First-principles data

compound & space group & case & functional & surface electron affinity [eV] \\
\hline
La3Au3Sb4(211) & I-43d & outermost layer Au, subsurface 2 Sb, from the bulk band edges & HSE06 & 4.28 \\